According to r²SCAN, the yttrium silver silicide Y4Ag3Si in P4/mmm has a total magnetic moment of 0.00 μB per formula unit.